First-principles data

With r2SCAN, harmonic, at constant volume, we obtain for ThSi2-type YSi2 a constant-volume heat capacity at 298 K (r2SCAN, harmonic approximation) of 67.2 J/(mol K).

Calculations on La4RuRh [C2/c] with r2SCAN meta-GGA yield an E_hull of 24 meV atom⁻¹, a cohesive energy of 5.02 eV/atom, a density of states at the Fermi energy of 0.85 per eV per atom, a Sommerfeld parameter γ from the bare DOS at EF of 12.00 mJ/(mol K²) and a volumetric mass density of 6.76 g/cc.

Calculations on Cr1 La1 O6 Se1 [P-31c] with r2SCAN+U yield a lattice vibrational entropy at 50 K of 11.7 J/(mol K), a lattice vibrational entropy at 100 K of 38.7 J/(mol K), a lattice vibrational entropy at 200 K of 99.9 J/(mol K), a lattice vibrational entropy at 298 K of 157.5 J/(mol K), a lattice vibrational entropy at 600 K of 288.9 J/(mol K) and a lattice vibrational entropy at 1000 K of 396.9 J/(mol K).

Calculations on orthorhombic Ba2SiO4 [Pnma] with r2SCAN meta-GGA yield a static bulk modulus B0 of 79 GPa, a volumetric elastic modulus at 0 K of 77 GPa, a volumetric elastic modulus at 300 K of 73 GPa, a constant-pressure heat capacity at 300 K of 137.2 J/(mol K) and a heat capacity per unit mass at 300 K of 0.374 J/g·K. In experiments on Ba2SiO4 (Pnma), the heat capacity is 134.9 J/(mol K) (298 K).

Calculations on Au3 In5 Sc2 [Cmc2_1] with r2SCAN meta-GGA yield an E_hull of 71 meV atom⁻¹, a cohesive energy of 3.51 eV/atom, a density of states at the Fermi energy of 0.32 per eV per atom, a Sommerfeld parameter γ from the bare DOS at EF of 7.5 mJ/(mol K²), a volumetric mass density of 9.64 g/cc and a ΔEf with SOC of -0.500 eV/atom.

With r2SCAN meta-GGA, we obtain for Ag5 Cu1 Se4 [Immm] an E_hull of 83 meV atom⁻¹, a cohesive energy of 2.89 eV/atom, a density of states at the Fermi energy of 0.42 per eV per atom, a Sommerfeld parameter γ from the bare DOS at EF of 9.8 mJ/(mol K²) and a volumetric mass density of 7.40 g/cc.

Calculations on Mn4 Si1 V3 [Pmmm] with PBEsol+DMFT yield an electronic heat capacity coefficient of 32.656 mJ/(mol K²).

Calculations on Ga2 Ta2 Zr1 [P4/mbm] with r2SCAN meta-GGA yield an E_hull of 110 meV atom⁻¹, a cohesive energy of 5.83 eV/atom, a density of states at the Fermi energy of 0.54 per eV per atom, a Sommerfeld parameter γ from the bare DOS at EF of 6.35 mJ/(mol K²), a volumetric mass density of 11.29 g/cc and a ΔEf with SOC of -0.371 eV/atom.

Calculations on As2 Mo1 [Cmc2_1] (+1% biaxial strain parallel to (001)) with PBEsol+DMFT yield an electronic heat capacity coefficient of 1.833 mJ/(mol K²).

Calculations on F6 Ge1 Mg1 [R-3] with r2SCAN meta-GGA yield a lattice vibrational entropy at 50 K of 8.8 J/(mol K), a lattice vibrational entropy at 100 K of 37.6 J/(mol K), a lattice vibrational entropy at 200 K of 103.2 J/(mol K), a lattice vibrational entropy at 298 K of 160.0 J/(mol K), a lattice vibrational entropy at 600 K of 281.6 J/(mol K) and a lattice vibrational entropy at 1000 K of 379.2 J/(mol K).

Calculations on Mn1 O3 Zr1 [R3c] with r2SCAN+U yield a lattice vibrational entropy at 50 K of 5.0 J/(mol K), a lattice vibrational entropy at 100 K of 23.0 J/(mol K), a lattice vibrational entropy at 200 K of 65.5 J/(mol K), a lattice vibrational entropy at 298 K of 102.0 J/(mol K), a lattice vibrational entropy at 600 K of 179.0 J/(mol K) and a lattice vibrational entropy at 1000 K of 240.0 J/(mol K).

With PBEsol+DMFT, we obtain for Ga1 Mn1 Nb1 Ru1 [F-43m] (ε_biax = -4.5% in the (001) plane, all other strains zero) an electronic heat capacity coefficient of 19.028 mJ/(mol K²).

Calculations on Mo2 S2 Se4 Ti1 [P3m1] with r2SCAN+rVV10 yield an E_hull of 70 meV atom⁻¹, a cohesive energy of 4.71 eV/atom, a density of states at the Fermi energy of 0.19 per eV per atom, a Sommerfeld parameter γ from the bare DOS at EF of 3.96 mJ/(mol K²) and a volumetric mass density of 5.51 g/cc.

With r2SCAN meta-GGA, we obtain for Ge1 Ru2 Y3 [P4/mmm] an E_hull of 101 meV atom⁻¹, a cohesive energy of 5.29 eV/atom, a density of states at the Fermi energy of 0.39 per eV per atom, a Sommerfeld parameter γ from the bare DOS at EF of 5.46 mJ/(mol K²) and a volumetric mass density of 7.30 g/cc.

With r2SCAN+DMFT at 600 K with a fixed double counting, we obtain for Ac1 Ni1 Zn2 [Cmcm] a magnetic-ion contribution to the states at the poorer edge of the DMFT gap (0 if there is no gap or a wide band sets it) of 0.00 % and an electronic heat capacity coefficient by DMFT of 4.64 mJ/(mol K²).

Calculations on Eu1 Pb2 S3 [P-3m1] with r2SCAN+rVV10 yield an E_hull of 15 meV atom⁻¹, a cohesive energy of 4.24 eV/atom, a density of states at the Fermi energy of 0.06 per eV per atom, a Sommerfeld parameter γ from the bare DOS at EF of 0.84 mJ/(mol K²), a volumetric mass density of 7.03 g/cc and a ΔEf with SOC of -1.185 eV/atom.

With r2SCAN, harmonic, at constant volume, we obtain for K1 O9 Sr2 Ta3 [P-3m1] a constant-volume heat capacity at 298 K (r2SCAN, harmonic approximation) of 300 J/(mol K).

Calculations on Cr4N [Cmmm] (at 5 GPa) with PBEsol+DMFT yield an electronic heat capacity coefficient of 19.645 mJ/(mol K²).

Calculations on Ca1 Ir2 Sc1 Ti1 [I-4m2] with r2SCAN meta-GGA yield an E_hull of 79 meV atom⁻¹, a cohesive energy of 5.77 eV/atom, a density of states at the Fermi energy of 0.53 per eV per atom, a Sommerfeld parameter γ from the bare DOS at EF of 6.20 mJ/(mol K²), a volumetric mass density of 8.44 g/cc and a ΔEf with SOC of -0.751 eV/atom.

With PBEsol+DMFT, we obtain for CrB4 [Immm] an electronic heat capacity coefficient of 1.305 mJ/(mol K²).

With r2SCAN+rVV10, we obtain for Bi2 S4 Sr3 Te2 [R-3m] a heat capacity Cv at 50 K of 109 J/(mol K), a heat capacity Cv at 100 K of 199 J/(mol K), a heat capacity Cv at 200 K of 251 J/(mol K), a heat capacity Cv at 298 K of 263 J/(mol K), a heat capacity Cv at 600 K of 272 J/(mol K) and a heat capacity Cv at 1000 K of 274 J/(mol K).

With r2SCAN meta-GGA, we obtain for Co3 Pt1 [Pmm2] an E_hull of 71 meV atom⁻¹, a cohesive energy of 5.01 eV/atom, a density of states at the Fermi energy of 0.67 per eV per atom, a Sommerfeld parameter γ from the bare DOS at EF of 6.28 mJ/(mol K²), a volumetric mass density of 12.78 g/cc and a ΔEf with SOC of -0.045 eV/atom.

Calculations on Hf2RhPt3 [P4mm] with PBEsol+DMFT yield an electronic heat capacity coefficient of 10.122 mJ/(mol K²).

With r2SCAN+rVV10, we obtain for Ag1 Cl6 Tc1 [C2/m] an E_hull of 26 meV atom⁻¹, a cohesive energy of 3.06 eV/atom, a density of states at the Fermi energy of 0.30 per eV per atom, a Sommerfeld parameter γ from the bare DOS at EF of 5.68 mJ/(mol K²) and a volumetric mass density of 3.64 g/cc.